First-principles data

SrS(100) (Fm-3m)/RbLaSe2(10-11) (R-3m) heterojunction
functional: r2SCAN+rVV10 with HSE06 band edges
valence band offset (SrS relative to RbLaSe2): -0.12 eV
conduction band offset (SrS relative to RbLaSe2): 0.42 eV

amorphous Al54La31Si15 oxide
functional: r2SCAN+rVV10
remark: a learned potential made the glass
mean Born charge of Al: 2.69 e
mean Born charge of La: 3.96 e
mean Born charge of O: -2.01 e
mean Born charge of Si: 3.15 e

bismuth selenide (Bi2Se3) (space group C2/m, monoclinic)
functional: r2SCAN + spin-orbit coupling
remark: The undoped crystal's own electrons and holes change the coefficient by 10 μV/K or more up to 10¹⁹ per cm³ at 600 K and up to 10²⁰ at 900 K, and the second set's often at heavier doping and lower temperature too. Those values, of which some even have their sign reversed, hang on the gap, and on giving electrons and holes the same relaxation time. r2SCAN usually makes a gap too narrow. HSE06 gives these bands a gap of 0.57 eV
thermopower S (undoped, best-conducting direction, 300 K): -545 μV K⁻¹
thermopower S (undoped, best-conducting direction, 600 K): -247 μV K⁻¹
thermopower S (undoped, best-conducting direction, 900 K): -138 μV K⁻¹
Seebeck coeff. (intrinsic, 2nd most conductive direction, 300 K): -310 μV K⁻¹
Seebeck coeff. (intrinsic, 2nd most conductive direction, 600 K): -212 μV K⁻¹
Seebeck coeff. (intrinsic, 2nd most conductive direction, 900 K): -179 μV K⁻¹

(110) Ag2LiSbS4 surface (space group I-4, tetragonal)
functional: r2SCAN+rVV10
surface energy γ: 0.50 J m⁻²